First-principles data

When La3Zn2Ge3 in Cmcm is calculated with r²SCAN, the net magnetization is 0.11 μ_B/atom.

When Cu₂GeHgS₂Se₂ in Fmm2 is calculated with r2SCAN + spin-orbit coupling (remark: The undoped crystal's own electrons and holes change the coefficient by 10 μV/K or more up to 10¹⁸ per cm³ at 300 K, up to 10¹⁹ at 600 K and up to 10²⁰ at 900 K, and the second set's often at heavier doping and lower temperature too. Those values, of which some even have their sign reversed, hang on the gap, and on giving electrons and holes the same relaxation time. r2SCAN usually makes a gap too narrow. HSE06 gives these bands a gap of 0.81 eV), the intrinsic c-axis thermopower at 300 K is -258 μV/K, the intrinsic c-axis thermopower at 600 K is -126 μV/K and the intrinsic c-axis thermopower at 900 K is -99 μV/K.

We ran r²SCAN on Au₃CuIn₃Pd₂ in P6̄2m and found that its 450 nm reflectance is 52 %, its 550 nm reflectance is 61 %, its 633 nm reflectance is 78 % and its 650 nm reflectance is 79 %.

When MoO₆Zr₂ in P1̄ is calculated with PBEsol+DMFT at 600 K, the magnetic-ion PDOS normalized to the total DOS at the poorer DMFT gap edge (0 when the gap is absent or determined by a wide band) is 75 %.